DFT results

At the r2SCAN+rVV10 with HSE06 band edges level, P4/mbm Nb3B2(100) on Pm-3m Ca3SnO(110) (remark: this method failed a lab check: a barrier's change between two metals on one substrate) shows an n-type Schottky barrier of 0.458 eV and a p-type Schottky barrier of -0.217 eV.